DFT results

## MgZrN2 (R-3m), S on N's site, in the growth that favours it most
r2SCAN with HSE06 band edges results
remark: further charges may be stable
formation energy at the VBM for charge state +1: 0.22 eV
formation energy at the VBM for charge state 0: 2.26 eV

## LaAu<sub>2</sub>ZnGe<sub>2</sub> (P-3m1)
GGA-PBEsol results
bulk resistivity × MFP, c direction: 12.26 10⁻¹⁶ Ω m²

## CsKZrCl6 (P-31c)
r2SCAN+rVV10 results
E<sub>hull</sub>: 77 meV atom⁻¹
cohesive energy of the solid: 4.01 eV atom⁻¹
ρ: 2.47 g/cm3

## Sc5Pb3 (P63/mcm)
r²SCAN results
remark: the magnetic order is undecided
magnetic moment per atom: 0.1 μ_B/atom

## CdZn<sub>4</sub>S<sub>5</sub> (R3m)
PET-OMAD-S (machine-learned potential) results
minimum optical phonon frequency ω<sub>min</sub> at the Γ point (imaginary modes negative): 38.17 cm-1
orientation-averaged phonon thermal conductivity at 300 K: 11.96 W m⁻¹ K⁻¹
basal-plane (⊥ c) lattice thermal conductivity at T = 300 K: 13.67 W m⁻¹ K⁻¹
lattice thermal conductivity in the c direction at 300 K: 8.537 W m⁻¹ K⁻¹
average lattice thermal conductivity of the isotopically pure crystal at 300 K: 12.76 W m⁻¹ K⁻¹

## Y<sub>3</sub>CrPt<sub>12</sub> (P4/mmm)
r²SCAN results
magnetic moment per atom: 0.0 μ_B/atom

## amorphous Hf42Ti31Al15Zr12 oxide
r2SCAN+rVV10 results
remark: a learned potential made the glass
constant-volume specific heat (harmonic approximation, 500 K): 0.473 kJ/(kg K)
constant-volume specific heat (harmonic approximation, 600 K): 0.491 kJ/(kg K)

## cubic TiW (100) [bcc (100)] grown on trigonal HfS<sub>2</sub> (0001)
r2SCAN+rVV10 results
remark: this method failed a lab check: work of separation
interfacial work of separation: 2.02 J/m2

## AgB<sub>2</sub>S<sub>4</sub>O<sub>16</sub> (P-1)
r²SCAN results
C<sub>11</sub>: 26.3 GPa
C<sub>12</sub>: 12.8 GPa
C<sub>13</sub>: 19.8 GPa
C<sub>22</sub>: 76.1 GPa
C<sub>23</sub>: 20.4 GPa
C<sub>33</sub>: 55.6 GPa

## AlIrSe3 (R3m)
r2SCAN+rVV10 results
theoretical VBM–CBM gap: 1.1 eV

## bcc Bi
r2SCAN+rVV10 results
remark: metallic, and in good metals electrons carry most of the heat
ratio of bulk to shear moduli (K/G): 3.46
longitudinal sound velocity: 2.70 km/s
S-wave velocity V<sub>S</sub>: 1.23 km/s
mean acoustic wave velocity: 1.39 km/s
Debye characteristic temperature: 133 K
minimum lattice contribution to the thermal conductivity: 0.29 W m⁻¹ K⁻¹
lab value: Bi (R-3m): longitudinal speed of sound = 2.18 km/s (bulk (plate) velocity), transverse speed of sound = 1.1 km/s (polycrystal, 293 K), Debye temperature = 119 K (0 K)

## Sc<sub>4</sub>Ga<sub>4</sub>Ti<sub>7</sub>GeNb<sub>4</sub>Sb<sub>4</sub>O<sub>48</sub> (Cm)
Meep, on r2SCAN with the gap of HSE06 results
193 nm extinction ratio as a wire-grid polarizer: 53.8 dB
wire grid polarizer transmission (193 nm): 28 %

## LaTa<sub>7</sub>O<sub>19</sub> (P-6c2)
r²SCAN results
ρ: 8.40 g/cm3
E<sub>compound</sub> − E<sub>competing</sub> phases: -14 meV atom⁻¹
cohesive energy of the solid: 7.42 eV atom⁻¹

## 3R-Ta<sub>2</sub>CS<sub>2</sub>
r2SCAN+rVV10 results
C<sub>11</sub>: 302 GPa
C<sub>12</sub>: 65.3 GPa
C<sub>13</sub>: 20.4 GPa
C<sub>33</sub>: 57.3 GPa
C<sub>44</sub>: 15.1 GPa
C<sub>14</sub>: -5.2 GPa

## WSnTe<sub>4</sub> (Cm)
optB88-vdW results
remark: doubtful: it includes the strain energy of another functional's geometry
E<sub>form</sub>: 0.1 eV atom⁻¹

## Zr<sub>4</sub>N<sub>5</sub> (I4/m)
r²SCAN results
⟨q<sub>Bader</sub>⟩(Zr): 2.24 e
⟨q<sub>Bader</sub>⟩(N): -1.79 e